Calculated properties

Compound  Symmetry  Theory  Result
SrPd4Si2  P42/mnm, #136  r2SCAN meta-GGA  volume of the unit cell (Z = 2) 237.6 Å³
Ta2GaC  R3m, #160  LAK  cell volume V (hexagonal axes) 174.7 Å³; number of formula units Z 3
Ca2Rh3Ga5  Ibam, #72  r2SCAN meta-GGA  unit cell volume 718.4 Å³; number of atoms in the cell 40; volume per atom 17.96 Å³
Cs3RbH4  Pm-3m  DFT (PBEsol)  cell volume V 237.9 Å³; number of atoms in the cell 8; volume per atom 29.74 Å³
SnSi3  R-3m  HSE06 hybrid DFT  unit cell volume (hexagonal axes) 562.7 Å³; number of formula units Z 6
Ag2ZnPbS4  I-42m, #121  r2SCAN meta-GGA  unit-cell volume (Z = 2) 378.1 Å³; volume per atom 23.63 Å³
Bi2WO6  C2/m  PET-OMat-S+D3(BJ) (machine-learned potential)  volume of the unit cell (Z = 4) 507.1 Å³; volume per atom 14.09 Å³
Nb6WPt  I4/mmm, #139  DFT (PBEsol)  unit-cell volume (16 atoms) 271.1 Å³
Ta8Fe  R-3, #148  r2SCAN meta-GGA  unit cell volume (hexagonal axes, 27 atoms) 466.6 Å³; volume per atom 17.28 Å³
tetragonal LaC2  I4/mmm, #139  r2SCAN meta-GGA  unit cell volume 102.6 Å³; number of atoms in the cell 6
luberoite (Pt5Se4)  -  DFT (PBEsol)  unit cell volume (18 atoms) 330.7 Å³; volume per atom 18.37 Å³
ScTi3Fe4Sb4  P-43m, #215  r2SCAN meta-GGA  unit cell volume 223.3 Å³; number of atoms in the cell 12; volume per atom 18.61 Å³
Na2WO4  I-42m, #121  r2SCAN meta-GGA  unit cell volume 263.0 Å³; number of atoms in the cell 14; volume per atom 18.78 Å³
K2WO4  C2/m, #12  AM05  volume of the conventional unit cell 529.2 Å³; number of formula units Z 4; volume per atom 18.90 Å³
Mn2Ge2Se3Te  Pm, #6  rev-vdW-DF2  volume of the conventional unit cell 177.5 Å³; number of formula units Z 1
H2TaNbO6  R-3  SevenNet-l3i5 (machine-learned potential)  unit cell volume (hexagonal axes) 273.9 Å³; number of atoms in the cell 30; volume per atom 9.129 Å³